{"compound": "Ta2TiO6", "space_group": "#8", "method": "DFT-PBEsol", "DOS near E_F (about ±0.4 eV) [states/eV per atom]": 0.317}
{"compound": "Mg2ZnAl3", "space_group": "R-3m", "method": "DFT-r2SCAN", "free-carrier plasma frequency [eV]": 8.44, "square root of the mean-square Fermi velocity [×10⁵ m/s]": 10.6, "ρ·λ [×10⁻¹⁶ Ω m²]": 7.79, "smallest principal plasma frequency [eV]": 7.57, "maximum plasma frequency [eV]": 8.84, "product of resistivity and electron mean free path along the most favourable axis [×10⁻¹⁶ Ω m²]": 7.25}
{"compound": "PdPt3Te8", "space_group": "#148", "method": "DFT-r2SCAN", "ΔE_f [eV/atom]": -0.28}
{"compound": "Ta2V4Co3C3", "space_group": "C2/c", "method": "DFT-r2SCAN", "saturation magnetization [T]": 0.18, "spin polarization at E_F [%]": -5}
{"compound": "ceria (CeO2)", "space_group": "#225", "system": "Sc-vacancy pair (ScCe–VO)", "method": "DFT-HSE06", "remark": "a lower state of Sc_Ce–v_O(0) may be missing; a lower state of v_O(+1) may be missing", "complex binding energy for (Sc_Ce–V_O)× formed from Sc_Ce′ + V_O• (positive if bound) [eV]": 0.73}
{"compound": "La5Ga2Al", "space_group": "#140", "method": "DFT-r2SCAN", "free-carrier plasma frequency [eV]": 1.83, "square root of the mean-square Fermi velocity [×10⁵ m/s]": 1.91, "ρ·λ [×10⁻¹⁶ Ω m²]": 31.8, "smallest principal plasma frequency [eV]": 1.34, "maximum plasma frequency [eV]": 2.03, "product of resistivity and electron mean free path along the most favourable axis [×10⁻¹⁶ Ω m²]": 26.8}
{"compound": "BaAl2Se2S2", "space_group": "#66", "method": "r²SCAN+rVV10", "rms vibrational amplitude of barium along a single axis at T = 298 K [angstrom]": 0.117, "rms vibrational amplitude of aluminum along a single axis at T = 298 K [angstrom]": 0.104, "rms vibrational amplitude of selenium along a single axis at T = 298 K [angstrom]": 0.109, "rms vibrational amplitude of sulfur along a single axis at T = 298 K [angstrom]": 0.109}
{"compound": "Y4Ga2O9", "space_group": "P21/c", "method": "DFT-r2SCAN", "CBM effective mass [m_0]": 0.50}
{"compound": "Ge2Nb2O7", "space_group": "P21", "method": "r²SCAN with spin–orbit coupling", "hole-band spin splitting [meV]": 0.00, "conduction-band spin splitting Δ_c [meV]": 0.00, "spin-splitting strength α in the conduction band [eV Å]": 0.06}
{"compound": "Cd6SSe2Te3", "space_group": "#25", "method": "DFT-PBEsol", "speed of sound (shear waves, polycrystal) [km s⁻¹]": 1.610, "Debye characteristic temperature from elastic data [K]": 172.9}
{"compound": "AlSb(110) (F-43m)/Gd3NbO7(100) (Cmcm) interface", "method": "r²SCAN+rVV10 with HSE06 band edges", "remark": "4f levels left out", "valence band offset ΔE_v (positive if lower in Gd3NbO7) [eV]": 3.51, "conduction band offset ΔE_c (positive if lower in Gd3NbO7) [eV]": 0.80}
{"compound": "CuGaCrSe4", "space_group": "#91", "method": "DFT-r2SCAN", "saturation magnetization [T]": 0.20, "spin polarization at E_F [%]": 36}
{"compound": "ScRh3(100) (Pm-3m) covered by PtGe2(110) (Pnnm)", "method": "r²SCAN+rVV10", "work per unit area to separate the interface into two free surfaces [J/m²]": 3.86, "minimum interfacial distance [angstrom]": 2.33, "contact potential difference (CPD) [eV]": -0.524}
{"compound": "AmCm3V4O16", "space_group": "C222", "method": "DFT-r2SCAN", "ΔE_f [eV/atom]": -3.13}
{"compound": "chalcopyrite CdGeP2", "space_group": "#122", "experiment": "band gap 1.72 eV (chalcopyrite, 300 K, direct, undoped)", "method": "DFT-r2SCAN", "bandgap at room temperature computed with the r²SCAN functional [eV]": 1.11}
{"compound": "Sr2Ag(PO4)2", "space_group": "#12", "method": "r²SCAN shifted to the HSE06 gap", "long-wavelength refractive index": 1.83, "high-frequency relative permittivity": 3.33, "refractive index at 589 nm": 2.21, "long-wavelength Δn": 0.385, "double refraction for 589 nm light": 1.207, "lowest photon energy with direct absorption coefficient α_dir ≥ 1 μm⁻¹ [eV]": 2.32}
{"compound": "FeAlCr2O6", "space_group": "#146", "method": "r²SCAN+U", "average volume per atom [Å^3/atom]": 9.5}
{"compound": "Fm-3m Co2FeGa(111) on P-3m1 SrMg2Sb2(0001)", "method": "r²SCAN+rVV10", "minimum interfacial distance [angstrom]": 2.47, "interface dipole barrier [eV]": 1.01}
{"compound": "ScSnNbO6", "space_group": "#102", "system": "mobile electrons", "method": "r²SCAN with spin–orbit coupling", "Seebeck coefficient α for a doping density of 1e+18/cm³ at 900 K [μV/K]": -687, "Seebeck coefficient α for a doping density of 1e+19/cm³ at 900 K [μV/K]": -489, "Seebeck coefficient α for a doping density of 1e+20/cm³ at 900 K [μV/K]": -294, "Seebeck coefficient α for a doping density of 1e+21/cm³ at 900 K [μV/K]": -124}
{"compound": "V2O4(SO4)", "space_group": "#62", "method": "r²SCAN+rVV10", "distance to the convex hull [meV/atom]": 84, "cohesive energy of the solid [eV/atom]": 5.25, "ρ [g/cm^3]": 2.98}
{"compound": "Y2Co4Si3P", "space_group": "#99", "system": "alternating spin-up and spin-down (001) planes", "method": "DFT-PBEsol", "total magnetic moment per atom [μB/atom]": 0.07}
{"compound": "Ag6MoF12", "space_group": "#148", "method": "DFT-r2SCAN", "free-carrier plasma frequency [eV]": 0.57, "square root of the mean-square Fermi velocity [×10⁵ m/s]": 0.73, "ρ·λ [×10⁻¹⁶ Ω m²]": 119, "smallest principal plasma frequency [eV]": 0.51, "maximum plasma frequency [eV]": 0.60, "product of resistivity and electron mean free path along the most favourable axis [×10⁻¹⁶ Ω m²]": 108}
{"compound": "CaScAu2Ga2", "space_group": "#164", "system": "lattice fixed to that of SrScAu2Ga2", "method": "PET-OMAD-S (machine-learned potential)", "lowest zone-center optical phonon frequency (negative if imaginary) [cm⁻¹]": 58.02}
{"compound": "Zn3TeO6", "space_group": "#15", "method": "r²SCAN with spin–orbit coupling", "electronic band gap at the r2SCAN+SOC level [eV]": 1.97}